First-principles data

GFN1-xTB (tight binding) predicts that Ga4As3N (P-43m) has a unit cell volume (Z = 1) of 166.9 Å³ and a volume per atom of 20.86 Å³. PET-OMat-S (machine-learned potential) gives AuRuV₂O₇ (No. 5) a unit-cell volume of 294.1 Å³ and a number of formula units Z of 2. DFT-r2SCAN predicts that SrCaSb (No. 139) has a conventional cell volume (12 atoms) of 416.7 Å³ and a volume per atom of 34.72 Å³. DFT-HSE06 predicts that R-phase BiFeO₃ has a unit cell volume (hexagonal axes, Z = 6) of 376.6 Å³. DFT (LDA) predicts that hexagonal GeSb2Te4 (R-3m) has a cell volume V (hexagonal axes) of 603.6 Å³ and a number of formula units Z of 3. DFT-r2SCAN gives Y2Cu2Sn (P4/mbm) a cell volume (Z = 2) of 209.7 Å³. DFT-PBEsol predicts that ordered Nb₀.₅Ta₀.₅N (No. 187) has a cell volume V (4 atoms) of 42.61 Å³ and a volume per atom of 10.65 Å³. DFT-r2SCAN gives Zr₄SnGe (No. 74) a cell volume V of 518.8 Å³ and a number of formula units Z of 4.